{"compound": "PbNbS₂", "space_group": "P6₃/mmc", "method": "PBEsol, quasi-harmonic to first order, at constant pressure, with the electrons' part, if any", "Cp at 300 K (PBEsol) [J/(mol K)]": 91.2}
{"compound": "Ti₂BC", "space_group": "R-3m", "method": "PBEsol, quasi-harmonic to first order, at constant pressure", "Cp at 300 K (PBEsol) [J/(mol K)]": 68.4}
{"compound": "B2 ScAl", "space_group": "Pm-3m", "method": "PBEsol, quasi-harmonic to first order, at constant pressure", "Cp at 300 K (PBEsol) [J/(mol K)]": 46.6}
{"compound": "La2ThBe3Si3", "space_group": "P63/mmc", "method": "PBEsol, quasi-harmonic to first order, at constant pressure, with the electrons' part, if any", "Cp at 300 K (PBEsol) [J/(mol K)]": 196.2}